crystal & symmetry & case & experiment & method & remark & result \\
\hline
tetragonal gold tin arsenide (AuSn$_{5}$As$_{4}$) & #139 & - & - & DFT (r2SCAN) & - & elastic modulus c$_{11}$ 119 GPa; elastic modulus c$_{12}$ 65.9 GPa; elastic modulus c$_{13}$ 29.7 GPa; elastic modulus c$_{33}$ 149 GPa; elastic modulus c$_{44}$ 18.9 GPa; elastic modulus c$_{66}$ 61.6 GPa \\
tetragonal Li-Pt-Al compound LiPt$_{2}$Al & #139 & - & - & DFT (r2SCAN) & - & energy liberated on incorporation of N$_{2}$ 1.67 eV per molecule; relative mass taken up as N$_{2}$ in the first step 3.3 % \\
monoclinic GePN$_{3}$ & #4 & - & - & DFT (r2SCAN) & - & elastic modulus c$_{11}$ 198 GPa; elastic modulus c$_{12}$ 26.1 GPa; elastic modulus c$_{13}$ 61.0 GPa; elastic modulus c$_{22}$ 320 GPa; elastic modulus c$_{23}$ 54.8 GPa; elastic modulus c$_{33}$ 317 GPa \\
rhombohedral PbNp(PO$_{4}$)$_{2}$ & #148 & - & - & r2SCAN+U & - & site-projected magnetic moment of Np 2.65 Bohr magnetons \\
rhombohedral CsPbF$_{3}$(01$\bar{1}$2) & - & - & - & r2SCAN+rVV10 & - & surface energy σ 0.21 J/m2 \\
orthorhombic K$_{2}$GeP$_{2}$ & #72 & - & - & r2SCAN+rVV10 & - & lattice thermal conductivity κ$_{a}$ at room temperature from r2SCAN BTE calculations 1.52 W m⁻¹ K⁻¹; b-axis lattice thermal conductivity at room temperature from the Boltzmann transport equation with r2SCAN 1.29 W m⁻¹ K⁻¹; phonon thermal conductivity along the c axis at room temperature from r2SCAN Boltzmann transport calculations 3.28 W m⁻¹ K⁻¹; r2SCAN BTE mean free path Λ$_{50}$ at 50% thermal conductivity accumulation at room temperature 17.6 nm; direction-averaged phonon thermal conductivity of the isotopically pure crystal at room temperature from the Boltzmann transport equation with r2SCAN 2.05 W m⁻¹ K⁻¹; proportion of heat-carrying phonon scattering due to four-phonon interactions in an r2SCAN BTE calculation at room temperature 11.9 % \\
tetragonal Mg-Mo-Ni-Rh compound Mg$_{2}$Mo$_{4}$NiRh$_{5}$ & #139 & - & - & MACE-MPA-0 (machine-learned potential) & - & Hill shear modulus 79.19 GPa; isotropic Young's modulus in the Voigt–Reuss–Hill (VRH) scheme 204.0 GPa; highest Gamma-point phonon wavenumber of the calculated cell 346.1 cm^-1; excess enthalpy over a mechanical mixture of P4/mmm MgMo$_{2}$Rh$_{3}$ and P4/mmm MgMo$_{2}$Ni$_{3}$ 11.05 meV/atom; Poisson's ratio (Voigt–Reuss–Hill average) 0.288; polycrystalline longitudinal elastic wave velocity v$_{l}$ 5.324 km s⁻¹ \\
In4AsP3 & I-42m & (104) surface & - & r2SCAN+rVV10 & - & surface energy σ 0.80 J/m2 \\
AgCd2AlO4 & I-42m & Ag on Cd's site & - & DD-RSH-CAM & further charges may be stable & transition level ε(0/+1) measured from the VBM 0.36 eV; donor ionization energy (0/+1) 2.10 eV; acceptor ionization energy (−1/0) 1.34 eV; transition level ε(−1/0) measured down from the CBM 1.11 eV \\
tetragonal Y-Ni-Ga-Al compound Y$_{2}$Ni$_{3}$Ga$_{4}$Al & #115 & - & - & DFT (r2SCAN) & - & Y 4d contribution to N(E$_{F}$) in states per eV per Y atom 0.70; Ni 3d contribution to N(E$_{F}$) in states per eV per Ni atom 0.57; Ga 4s contribution to N(E$_{F}$) in states per eV per Ga atom 0.028; Ga 4p contribution to N(E$_{F}$) in states per eV per Ga atom 0.40; Al 3p contribution to N(E$_{F}$) in states per eV per Al atom 0.23 \\
tetragonal AgCuHgGeTe$_{4}$ & #82 & - & - & r2SCAN+rVV10 & - & bulk modulus K 50 GPa \\
tetragonal strontium nickel carbide (SrNiC) & #129 & - & - & r2SCAN+rVV10 & metallic, and in good metals electrons carry most of the heat & ratio of bulk to shear moduli (K/G) 2.20; longitudinal wave velocity 4.49 km s⁻¹; S-wave velocity V$_{S}$ 2.39 km s⁻¹; v$_{m}$ 2.67 km s⁻¹; θ$_{D}$ 305 K; κ$_{L}$,min 0.76 W m⁻¹ K⁻¹ \\
Bi(0001)/orthorhombic perovskite-structured LaInO$_{3}$(100) interface & - & - & - & r2SCAN+rVV10 with HSE06 band edges & - & n-type barrier height 1.69 eV \\
tetragonal lanthanum gold zinc boride (LaAu$_{2}$Zn$_{2}$B) & #123 & - & - & MACE-MPA-0 (machine-learned potential) & - & c$_{44}$ 38.77 GPa; Poisson's ratio (Voigt–Reuss–Hill average) 0.331; polycrystalline longitudinal elastic wave velocity v$_{l}$ 3.749 km s⁻¹; transverse acoustic velocity v$_{T}$ in polycrystalline form 1.884 km s⁻¹; Debye temperature from elastic constants 238.2 K \\
monoclinic CaSb$_{10}$O$_{10}$S$_{6}$ & #15 & V$_\text{O}$, Wyckoff site 8f, x = 0.02, y = 0.17, z = 0.48 & - & hybrid DFT (HSE06) & further charges may be stable; The perfect crystal gains by a distortion that a defect or a carrier set off in another calculation, so it is probably unstable at 0 K, and these numbers are for the undistorted form & transition level ε(0/+2) measured from the VBM 1.20 eV; transition level ε(0/+2) measured down from the CBM 1.30 eV \\
TmFe2B2 & I4/mmm & - & - & DFT (r2SCAN) & - & average Bader charge of Tm 1.65 e; average Bader charge of Fe 0.11 e; average Bader charge of B -0.94 e \\
orthorhombic Mg$_{4}$CdTeSe$_{4}$ & #44 & - & - & r2SCAN+rVV10 & - & shear modulus 16 GPa; E-modulus 43 GPa \\
tetragonal SrIrBN & #129 & - & - & DFT (r2SCAN) & - & principal EFG component V$_{zz}$ at the Sr site 2.35 ×10²¹ V/m²; EFG asymmetry parameter η at the Sr site 0.00; magnitude of C$_{Q}$(Sr) 17.4 MHz; highest ν$_{NQR}$(Sr) 2.89 MHz; EFG asymmetry parameter η at the B site 0.00 \\
orthorhombic Na$_{3}$Am$_{2}$(BO$_{3}$)$_{3}$ & #38 & - & - & DFT (r2SCAN) & - & convex hull distance ΔE$_{hull}$ 14 meV/atom; E$_{coh}$ 5.73 eV atom⁻¹; density 6.01 g/cm3; formation energy with SOC -2.687 eV atom⁻¹ \\
monoclinic SrCa(O$_{2}$)$_{2}$(100) & #5 & outermost layer a half-occupied layer of O, subsurface O & - & DFT (r2SCAN) & - & calculated surface gap 2.32 eV \\
orthorhombic cesium neodymium niobium oxide (CsNdNb$_{2}$O$_{7}$) & #26 & - & - & DFT (r2SCAN) & without LO-TO splitting & top zone-centre optical mode 942 cm^-1 \\
tetragonal Y-Mg-Al compound Y$_{5}$Mg$_{4}$Al$_{4}$ & #87 & - & - & DFT (r2SCAN) & - & bare plasma frequency ω$_{pl}$ 2.18 eV; root mean square (RMS) electron velocity on the Fermi surface 2.79 ×10⁵ m/s; resistivity–mean free path product (ρλ) 30.7 ×10⁻¹⁶ Ω m²; min. plasma freq. 2.11 eV; maximum plasma frequency 2.33 eV; product of resistivity and electron mean free path along the most favourable axis 28.4 ×10⁻¹⁶ Ω m² \\
cubic Li-Ti-Ru compound LiTiRu$_{2}$ & #225 & - & - & DFT (r2SCAN) & - & net magnetization 0.00 μB/atom \\
CaAl2As2O7 & R32 & - & - & DFT (r2SCAN) & - & frequency of the highest phonon mode 1081 cm^-1; highest longitudinal-optic mode frequency at the Brillouin zone centre 1081 cm^-1; ⟨ω$_{ph}$⟩ 406 cm^-1; θ$_{D}$ (from mean phonon frequency) 778 K; maximum phonon gap 211 cm^-1; zero-point energy (ZPE) 75.5 meV/atom \\
rhombohedral Ga$_{4}$Te$_{2}$SeS & #160 & - & - & rVV10 & - & c$_{33}$ 35.59 GPa; c$_{44}$ 10.20 GPa; Poisson's ratio (Voigt–Reuss–Hill average) 0.262 \\
monoclinic silver magnesium indium selenide (AgMg$_{2}$InSe$_{4}$) & #8 & (11$\bar{2}$) surface plane & - & r2SCAN+rVV10 & - & surface energy σ 0.57 J/m2 \\
tetragonal La-Ir-Al compound LaIrAl$_{3}$(100) & #107 & film 6.4 angstroms in thickness & - & LDA (VWN) & doubtful: it includes the strain energy of another functional's geometry & surface energy σ 1.51 J/m2 \\
trigonal potassium lithium cobalt hydride (K$_{2}$LiCoH$_{6}$) & #164 & - & - & DFT (r2SCAN) & - & K-projected ⟨ω$_{ph}$⟩ 113 cm^-1; Li-projected ⟨ω$_{ph}$⟩ 392 cm^-1; Co-projected ⟨ω$_{ph}$⟩ 221 cm^-1; H-projected ⟨ω$_{ph}$⟩ 1084 cm^-1 \\
tetragonal Mn-Pt-Cu compound MnPtCu$_{2}$(100) & #139 & film 3.7 angstroms in thickness & - & hybrid DFT (HSE06) & doubtful & density of states within about 0.2 eV of the Fermi energy 0.204 states/eV per atom; spin polarization near the Fermi level 27.79 % \\
CaMgZn2Ga2 & P-3m1 & - & - & DFT (r2SCAN) & - & reflectivity for light of wavelength 450 nm 65 %; reflectivity for light of wavelength 550 nm 59 %; reflectivity for light of wavelength 633 nm 58 %; reflectivity for light of wavelength 650 nm 58 % \\
cubic Fe & #225 & - & Fe (Im-3m): shear modulus = 82 GPa (polycrystal, electrolytic), Young's modulus = 211.4 GPa (293 K, soft) & DFT (r2SCAN) & doubtful & density of states within about 0.2 eV of the Fermi energy 1.595 states/eV per atom; mean magnitude of the group velocity on the Fermi surface 3.787 10⁵ m/s; Hill shear modulus 185.6 GPa; isotropic Young's modulus in the Voigt–Reuss–Hill (VRH) scheme 465.4 GPa; c$_{11}$ 456.5 GPa; c$_{12}$ 244.2 GPa \\
tetragonal Ba-Rh-Zn compound Ba$_{2}$RhZn$_{4}$ & #139 & - & - & DFT (r2SCAN) & - & unscreened Drude ħω_p 2.52 eV; unscreened plasma energy (minimum over polarisation directions) 2.39 eV; lowest plasmon energy 10.15 eV; solar absorptivity of the opaque material 57 %; daylight transmittance of a 10 nm film 48 %; width of the hyperbolic frequency range 0.00 eV \\